r2SCAN+rVV10 run on CaAs (P-62m) finished: total spin moment per formula unit = 0.00 μB
r2SCAN run on tetragonal Li₆SiSb (P4/mmm) finished: total spin moment per formula unit = 0.00 μB
r2SCAN run on tetragonal CoMnS₂ (I-42d) finished: total spin moment per formula unit = 2.0 μB
HSE06 run on monoclinic Cs₂PuBr₅Cl (Cm) (remark: other calculations of this phase find no net moment) finished: total spin moment per formula unit = 4.00 μB
HSE06+D3 run on monoclinic Ga(NH₂)F₂ (C2/m) finished: total spin moment per formula unit = 0.00 μB
r2SCAN run on rhombohedral Rb₃Ru₂O₈ (R-3m) (remark: the magnetic order is undecided) finished: total spin moment per formula unit = 3.00 μB
LDA run on orthorhombic CrAu₅ (Cmmm) finished: total spin moment per formula unit = 0.00 μB
PBEsol run on rhombohedral ZrW₂B₆ (R-3m) finished: total spin moment per formula unit = 0.00 μB
r2SCAN+U+rVV10 run on monoclinic CsTlCo₂Cl₆ (C2/c) finished: total spin moment per formula unit = 0.00 μB
r2SCAN run on orthorhombic Sr₂ZnF₆ (Cmce) finished: total spin moment per formula unit = 0.00 μB